Calculated properties

We ran r2SCAN+rVV10 with HSE06 band edges on dysprosium on the lanthanum site in La4N2Se3 (space group C2/c, #15) (site 8f at 0.16 0.42 0.57) (remark: further charges may be stable; 4f levels left out) and found that its transition level above valence band (+4/0) is 0.46 eV and its transition level below conduction band (+4/0) is 1.93 eV.
We ran r2SCAN with HSE06 band edges on fluorine on the oxygen site in ordered Ge0.25Si0.75O2 (space group P3221, #154) (site 6c at 0.06 0.85 0.56) (remark: further charges may be stable) and found that its transition level above valence band (+1/-1) is 4.23 eV and its transition level below conduction band (+1/-1) is 2.74 eV.
We ran r2SCAN with HSE06 band edges on interstitial hydrogen in Zn2Si2AsP3 (space group C2, #5) and found that its transition level above valence band (+1/-1) is 1.15 eV and its transition level below conduction band (+1/-1) is 0.75 eV.
When interstitial fluorine in YInF6 (space group Fm-3m, #225) is calculated with r2SCAN with HSE06 band edges, the transition level above valence band (+1/0) is 0.96 eV, the transition level below conduction band (+1/0) is 7.33 eV, the transition level above valence band (0/-1) is 2.73 eV and the transition level below conduction band (0/-1) is 5.56 eV.
We ran DFT-HSE06 on Sn on In's site in InGa2As3 (space group Cc) and found that its transition level above valence band (+1/0) is 1.01 eV and its transition level below conduction band (+1/0) is 0.00 eV.
When fluorine on the oxygen site in C18H32CdN6O8 (space group C2, #5) (site 4c at 0.07 0.29 0.31) is calculated with r2SCAN+rVV10 with HSE06 band edges, the transition level above valence band (+1/0) is 3.29 eV, the transition level below conduction band (+1/0) is 2.99 eV, the transition level above valence band (0/-1) is 4.84 eV and the transition level below conduction band (0/-1) is 1.45 eV.
When magnesium on the aluminum site in Al2(CN2)3 (space group R-3c, #167) is calculated with r2SCAN with HSE06 band edges (remark: further charges may be stable), the transition level above valence band (0/-1) is 0.99 eV and the transition level below conduction band (0/-1) is 3.18 eV.
We ran DFT-HSE06 on a silicon vacancy complexed with interstitial hydrogen in low quartz (silica) (remark: v_Si–H_i(-3) may not be converged) and found that its transition level above valence band (-2/-3) is 4.53 eV and its transition level below conduction band (-2/-3) is 3.25 eV.
We ran DFT-HSE06 on a silicon-on-magnesium antisite in Cu2MgSiSe4 (space group Pmn21, #31) and found that its transition level above valence band (+2/+1) is 0.58 eV, its transition level below conduction band (+2/+1) is 1.60 eV, its transition level above valence band (+1/0) is 0.70 eV, its transition level below conduction band (+1/0) is 1.48 eV, its transition level above valence band (0/-1) is 2.00 eV and its transition level below conduction band (0/-1) is 0.18 eV.
When carbon on the oxygen site in monoclinic zirconia is calculated with DFT-HSE06 (remark: the host may rearrange around C_O(+4)), the transition level above valence band (+4/+3) is 2.59 eV and the transition level below conduction band (+4/+3) is 2.61 eV.
When chlorine on the oxygen site in Sc3GaO6 (space group R-3, #148) (site 18f at 0.03 0.21 0.4) is calculated with DFT-HSE06, the transition level above valence band (+1/-1) is 5.31 eV and the transition level below conduction band (+1/-1) is 0.95 eV.
When a bismuth vacancy in anti-K2NiF4-type Ca4Bi2O is calculated with DFT-HSE06, the transition level above valence band (+2/+1) is 0.40 eV, the transition level below conduction band (+2/+1) is 1.02 eV, the transition level above valence band (+1/0) is 1.43 eV and the transition level below conduction band (+1/0) is 0.00 eV.
When selenium on the phosphorus site in Cu4SiP8 (space group I41/a, #88) (site 16f at 0.09 0.14 0.37) is calculated with r2SCAN with HSE06 band edges, the transition level above valence band (+1/0) is 1.33 eV, the transition level below conduction band (+1/0) is 0.60 eV, the transition level above valence band (0/-1) is 1.55 eV and the transition level below conduction band (0/-1) is 0.37 eV.
When C on O's site next to Hf on Ga's site in beta-Ga2O3 (space group C2/m) is calculated with PBE0 (remark: the host may rearrange around C_O–Hf_Ga(+3); the host may rearrange around C_O–Hf_Ga(+2)), the transition level above valence band (+3/+2) is 2.29 eV.
We ran DFT-HSE06 on chlorine on the oxygen site in barite-type strontium sulfate (site 4c at 0.2 0.25 0.54) and found that its transition level above valence band (+1/-1) is 3.73 eV and its transition level below conduction band (+1/-1) is 4.37 eV.
We ran r2SCAN with HSE06 band edges on Ta vacancy in Zn2TaN3 (space group Cmc21) (remark: further charges may be stable) and found that its transition level above valence band (+1/0) is 2.31 eV, its transition level below conduction band (+1/0) is 1.19 eV, its transition level above valence band (0/-1) is 2.55 eV, its transition level below conduction band (0/-1) is 0.94 eV, its transition level above valence band (-1/-3) is 2.67 eV and its transition level below conduction band (-1/-3) is 0.83 eV.
When Al on Si's site in Al4SiO8 (space group C2/m) is calculated with DD-RSH-CAM (remark: further charges may be stable), the transition level above valence band (0/-1) is 2.41 eV and the transition level below conduction band (0/-1) is 6.48 eV.
When Te on O's site in LaAgOTe (space group P4/nmm) is calculated with DD-RSH-CAM (remark: further charges may be stable), the transition level above valence band (+1/0) is 0.35 eV, the transition level below conduction band (+1/0) is 2.35 eV, the transition level above valence band (0/-2) is 2.24 eV and the transition level below conduction band (0/-2) is 0.45 eV.
When a silicon-on-aluminum antisite in Al2Si2O7 (space group C2/c, #15) is calculated with r2SCAN with HSE06 band edges, the transition level above valence band (-2/-3) is 6.95 eV and the transition level below conduction band (-2/-3) is 0.23 eV.
We ran DD-RSH-CAM on silicon on the aluminum site in AgZnAlF6 (space group P-31c, #163) and found that its transition level above valence band (+1/-1) is 7.02 eV and its transition level below conduction band (+1/-1) is 1.67 eV.
We ran DFT-HSE06 on nitrogen on the oxygen site in zinc metagermanate ilmenite and found that its transition level above valence band (+1/0) is 0.85 eV, its transition level below conduction band (+1/0) is 3.57 eV, its transition level above valence band (0/-1) is 2.26 eV and its transition level below conduction band (0/-1) is 2.16 eV.
We ran r2SCAN+rVV10 with HSE06 band edges on Th vacancy in ThNBr (space group P4/nmm) and found that its transition level above valence band (+2/+1) is 1.41 eV, its transition level below conduction band (+2/+1) is 2.22 eV, its transition level above valence band (+1/-4) is 1.71 eV and its transition level below conduction band (+1/-4) is 1.91 eV.
When F on O's site in HTeO3 (space group Pna21) (site 4a at 0.05 0.55 0.41) is calculated with DD-RSH-CAM, the transition level above valence band (+1/-1) is 3.59 eV and the transition level below conduction band (+1/-1) is 1.73 eV.
When interstitial magnesium in ordered Mg0.75Hg0.25O (space group Cmmm, #65) is calculated with r2SCAN with HSE06 band edges (remark: further charges may be stable), the transition level above valence band (+2/+1) is 2.11 eV, the transition level below conduction band (+2/+1) is 0.04 eV and the transition level below conduction band (+1/0) is 0.01 eV.
We ran r2SCAN+rVV10 with HSE06 band edges on interstitial oxygen in Te2O3F2 (space group P-1, #2) and found that its transition level above valence band (+2/0) is 1.47 eV and its transition level below conduction band (+2/0) is 3.19 eV.
We ran r2SCAN+rVV10 with HSE06 band edges on a tellurium vacancy in CsErCdTe3 (space group Cmcm, #63) (site 8f at 0 0.38 0.54) (remark: further charges may be stable; 4f levels left out) and found that its transition level above valence band (+2/+1) is 0.51 eV, its transition level below conduction band (+2/+1) is 1.69 eV, its transition level above valence band (+1/0) is 0.54 eV and its transition level below conduction band (+1/0) is 1.66 eV.
We ran r2SCAN with HSE06 band edges on C on As's site in IrSbAs (space group P21/c) (remark: further charges may be stable) and found that its transition level above valence band (+1/-1) is 0.44 eV and its transition level below conduction band (+1/-1) is 0.83 eV.
We ran DFT-HSE06 on interstitial S in Mg3SeS2 (space group Immm) and found that its transition level above valence band (+2/+1) is 0.05 eV, its transition level below conduction band (+2/+1) is 3.17 eV, its transition level above valence band (+1/0) is 0.48 eV and its transition level below conduction band (+1/0) is 2.74 eV.
When yttrium on the germanium site complexed with interstitial hydrogen in alpha-quartz germanium dioxide (space group P3121, #152) is calculated with DFT-r2SCAN, the transition level above valence band (+1/0) is 0.44 eV.
When tin on the indium site in InAsSe3 (space group Cmc21, #36) is calculated with r2SCAN+rVV10 with HSE06 band edges (remark: further charges may be stable), the transition level above valence band (+1/-1) is 0.86 eV and the transition level below conduction band (+1/-1) is 0.36 eV.
We ran DFT-HSE06 on Cl on O's site in corundum-type Mg4Ta2O9 (space group P-3c1) (site 12g at 0.03 0.35 0.92) and found that its transition level above valence band (+1/0) is 5.00 eV, its transition level below conduction band (+1/0) is 1.05 eV, its transition level above valence band (0/-1) is 5.31 eV and its transition level below conduction band (0/-1) is 0.73 eV.
We ran DFT-HSE06 on lanthanum on the barium site in BaBiBS4 (space group C2/m, #12) and found that its transition level above valence band (+2/+1) is 0.55 eV and its transition level below conduction band (+2/+1) is 2.23 eV.